BiInF6 (space group R-3) was studied in DFT (PBEsol), where its cell volume (hexagonal axes, 24 atoms) equals 442.0 Å³ and its volume per atom equals 18.42 Å³.

ilmenite-type MnNiO3 (space group R-3) was studied in DFT (PBE), where its cell volume (hexagonal axes, Z = 6) equals 283.5 Å³ and its volume per atom equals 9.449 Å³.

Zn2SrO3 (space group Immm, #71) was studied in MACE-MPA-0+D3(BJ) (machine-learned potential), where its cell volume (12 atoms) equals 150.3 Å³.

IrInTeS3 (space group P3m1, #156) was studied in r2SCAN+rVV10, where its cell volume equals 137.0 Å³ and its number of atoms in the cell equals 6.